r2SCAN+U predicts that manganese vanadium oxide (MnVO4) (space group Imma) has a current spin polarization along the optimal direction of 0.00 %, a max. AM spin splitting of 0.00 eV, a mean altermagnetic band splitting of 0.000 eV and an energy gain of the most stable altermagnetic configuration over the lowest non-altermagnetic one of -0.7 meV per magnetic atom.